Compound  Space group  Method  min. optical phonon freq. at Γ (imag. as negative) [cm-1]
W3Rh  Fm-3m  DFT-LDA  -61.04